First-principles data

r2SCAN meta-GGA predicts that pyrite-type osmium dioxide has a magnetic moment of 0.00 μB per formula unit.

PBEsol+U gives NpLi₃Se₄ in Fmmm (remark: another spin order may be lower) a magnetic moment of 1.99 μB/formula unit.

r2SCAN+rVV10 predicts that Ni₅S₈ in R-3m has a total spin moment of 0.00 μB/formula unit.

r2SCAN meta-GGA predicts that Nb₂LaO₆ in C2/m has a net magnetic moment of 0.00 μB per formula unit.

r2SCAN meta-GGA gives Au₃Pd₅Rh in Imm2 (remark: another spin order may be lower) a net magnetic moment of 2.52 μB/formula unit.

r2SCAN+rVV10 gives AgSe₂Br₆ in P-1 a magnetic moment of 0.00 μB per formula unit.

r2SCAN meta-GGA gives OsS2 in Pnnm a total magnetization of 0.00 μB per formula unit.

r2SCAN meta-GGA predicts that CdW₅B₁₈ in P3m1 has a total spin moment per formula unit of 0.00 μB.

r2SCAN+rVV10 gives ThAcKTe₄S₂ in I4mm a magnetic moment of 0.00 μB/formula unit.

r2SCAN+rVV10 predicts that Rb2LiMgCl5 in P4/mmm has a net magnetic moment of 0.00 μB per formula unit.

GGA-PBE predicts that BeB₂C₂ in I4/mcm has a total magnetic moment of 0.00 μB per formula unit.

r2SCAN+rVV10 gives Ti₂PN in R-3m a total spin moment of 0.00 μB/formula unit.

GGA-PBEsol gives Li5Fe6P6 in Cmm2 a magnetic moment per formula unit of 0.00 μB.

r2SCAN meta-GGA predicts that In₃Fe₂La₁₂ in I4/mmm has a net moment of 0.00 μB/formula unit.

r2SCAN+rVV10 predicts that TlBrF₄ in I4/mcm has a net moment of 0.00 μB/formula unit.

r2SCAN meta-GGA gives Ir₇Si in Fm-3m a magnetic moment per formula unit of 0.00 μB.

r2SCAN+rVV10 gives AlAgNa₂P₂ in Ibam a magnetic moment of 0.00 μB per formula unit.

r2SCAN+rVV10 predicts that hexagonal perovskite rubidium nickel chloride has a net magnetic moment of 0.00 μB per formula unit.

r2SCAN meta-GGA gives BeCuCo₂Si₄ in R-3m a net moment per formula unit of 0.00 μB.

r2SCAN meta-GGA gives Cu₂CaLi₃ in P6/mmm a total magnetization per formula unit of 0.00 Bohr magnetons.

r2SCAN+rVV10 predicts that TlPb2Cl5 in P21/c has a total spin moment of 0.00 μB/formula unit.

r2SCAN meta-GGA gives Al₃CrSr₂O₈ in P2₁ (remark: another spin order may be lower) a net moment per formula unit of 3.00 μB.

r2SCAN meta-GGA gives Mn2FeGe3 in Cmmm a magnetic moment of 6.16 μB per formula unit.

r2SCAN meta-GGA predicts that Ta₄CN in C2/m has a total spin moment per formula unit of 0.00 μB.

r2SCAN meta-GGA predicts that CaGeSe2 in R-3m has a magnetic moment of 0.00 μB/formula unit.

r2SCAN meta-GGA gives InPrLa₂SbAs₂ in P4/nmm (remark: 4f moments left out) a net magnetic moment of 0.00 μB per formula unit.

r2SCAN meta-GGA predicts that EuBaO₂ in R-3m (remark: the magnetic order is undecided) has a total magnetic moment of 0.00 μB/formula unit.

r2SCAN meta-GGA predicts that Gd3Ga5O12 in Ia-3d has a net magnetic moment of 0.00 μB/formula unit.

r2SCAN meta-GGA predicts that C15 Ir₂Th has a net magnetic moment of 0.00 μB/formula unit.

GGA-PBEsol gives Co₅NbTi₄ in P4/mmm (remark: doubtful) a total magnetic moment per formula unit of 1.90 μB.

r2SCAN+rVV10 gives MnP-type zirconium monotelluride a total magnetic moment per formula unit of 0.00 μB.

r2SCAN meta-GGA gives Bi₂MoWTi₄ in P4/mmm a net moment of 0.00 μB/formula unit.